{"compound": "rhombohedral Pt4S7Te", "space_group": "R3m, rhombohedral", "method": "r²SCAN", "remark": "doubtful", "direction-averaged hole mass mh (harmonic mean) [m₀]": 1.231}
{"compound": "cubic Fe4PtTi", "space_group": "F-43m, cubic", "method": "r²SCAN", "ε2^inter(0.5 eV)": 69, "ε2^inter(0.75 eV)": 60, "ε2^inter(1 eV)": 64, "ε2^inter(1.25 eV)": 39, "ε2^inter(1.5 eV)": 38, "ε2^inter(2 eV)": 29}
{"compound": "rhombohedral PtS2", "space_group": "R-3m, rhombohedral", "method": "r²SCAN+SOC", "remark": "The undoped crystal's own electrons and holes change the coefficient by 10 μV/K or more up to 10¹⁹ per cm³ at 900 K, and the second set's often at heavier doping and lower temperature too. Those values, of which some even have their sign reversed, hang on the gap, and on giving electrons and holes the same relaxation time. r2SCAN usually makes a gap too narrow. HSE06 gives these bands a gap of 1.55 eV", "Seebeck coefficient Sa of the undoped material at 600 K [μV/K]": -404, "Seebeck coefficient Sa of the undoped material at 900 K [μV/K]": -285, "Sc (undoped, 600 K) [μV/K]": -716, "Sc (undoped, 900 K) [μV/K]": -503}
{"compound": "glassy O-Sn (33.3 at.% Sn, balance O)", "system": "Ge-for-Sn substitution, site-averaged", "method": "HSE06", "remark": "this method missed its lab check; a learned potential made the glass; only 2 of 6 sites gave a value", "unrelaxed charge transition level from E_VBM, +1 → 0 in the +1 geometry [eV]": 2.46, "E_CBM − ε_vert(+1→0) [eV]": -0.17, "unrelaxed charge transition level from E_VBM, -2 → -1 in the -2 geometry [eV]": 1.43, "E_CBM − ε_vert(-2→-1) [eV]": 0.94}